Simulation summary

compound, space group, theory, result
ordered Mg0.5Cd0.5Te, "P-4m2, No. 115", LAK, volume of the unit cell (4 atoms) 144.3 Å³
HgCu2SiTe4, "I-4, No. 82", r2SCAN, unit-cell volume 448.8 Å³; number of formula units Z 2
HfRh5Ga4, P4/mmm, r2SCAN, unit-cell volume (10 atoms) 142.2 Å³; volume per atom 14.22 Å³
Ga2AlInTeSe3, "Cm, No. 8", LDA, cell volume V 418.0 Å³; number of formula units Z 2
GeAs2Te4, "R-3m, No. 166", r2SCAN+rVV10, "unit-cell volume (hexagonal axes, 21 atoms) 578.8 Å³"
L21 AlCu2Zr, -, WC, volume of the conventional unit cell 236.1 Å³; number of atoms in the cell 16
Sr4SiGeO8, "F222, No. 22", r2SCAN, conventional cell volume 872.2 Å³; number of formula units Z 4
Sn3IrRh2La3, "P-62m, No. 189", r2SCAN, conventional cell volume (Z = 1) 207.6 Å³
In2Ni4Ti4SbP, "I-4, No. 82", PET-OMat-S+D3(BJ) (machine-learned potential), unit cell volume 382.9 Å³; number of formula units Z 2; volume per atom 15.96 Å³
Pb2AgTlF6, "P3m1, No. 156", PBEsol, unit cell volume (Z = 2) 348.4 Å³
ThNBr, "P4/nmm, No. 129", rVV10+U, conventional cell volume 130.9 Å³; number of formula units Z 2; volume per atom 21.82 Å³
Cu5LaSi, "P-1, No. 2", r2SCAN, volume of the conventional unit cell (Z = 10) 1102 Å³
PtSnO4, "Cmmm, No. 65", BEEF-vdW, volume of the unit cell (12 atoms) 144.8 Å³
CdClI, "C2/m, No. 12", r2SCAN+D3(BJ), volume of the conventional unit cell 366.2 Å³; number of atoms in the cell 12
Gd3ZrO, P-4m2, MACE-MPA-0 (machine-learned potential), unit cell volume 116.5 Å³; number of formula units Z 1; volume per atom 23.29 Å³
Ni12ZnIn3, P4/mmm, r2SCAN, cell volume V (Z = 1) 196.0 Å³